Computed values

| Compound | Theory | Remark | Result |
|---|---|---|---|
| CaSiO3/GaN | r2SCAN with hybrid band edges | a learned potential made the glass | ΔEv (barrier for holes) 1.486 eV |
| amorphous Be0.7Si0.3O1.3 on GaN | r2SCAN with hybrid band edges | a learned potential made the glass | ΔEv (barrier for holes) 1.67 eV |
| crystalline V3MoC4/Al2O3 gate stack, with 2 O/nm² at the interface | r2SCAN with HSE06 band edges | a learned potential made the glass; doubtful | φBp 3.013 eV |
| Ge0.9Y0.1O1.95/GaN | r2SCAN with hybrid band edges | a learned potential made the glass | ΔEv (barrier for holes) 2.16 eV |